Computed values

Q: What does r2SCAN meta-GGA give for CaRh2In3 [Cmcm]?
A: The unscreened intraband plasma energy is 3.75 eV, the lowest bare plasma energy over all polarisations is 2.88 eV, the lowest bulk plasmon energy is 11.59 eV, the plasmonic quality factor −ε_1/ε_2 at 633 nm is 0.21, the absorptance averaged over the solar spectrum in the opaque limit is 42 % and the luminous transmittance of a 10 nm thick film is 37 %.

Q: What does r2SCAN meta-GGA give for Sc substituting for Nb in A15 Nb3Ge [Pm-3n] (16.7% Sc)?
A: The mean dopant-site bond length (CN = 14) is 3.026 Å and the volume change per atom is 2.812 %.

Task: estimate the r²SCAN+rVV10 result for CsCl-type AlSc.
Answer: ⟨ε_2^inter⟩ (λ = 800–2500 nm) 18.0, spectrally averaged (700–1350 nm) volume-normalised absorption of a small nanosphere in water 2.84 μm² per μm³ and spectrally averaged (400–700 nm) volume-normalised absorption of a small nanosphere in water 13.9 μm² per μm³

Task: estimate the PBE0 result for bromoform (CHBr3) [P63] (pressure: 2 GPa).
Answer: calculated bandgap energy 5.69 eV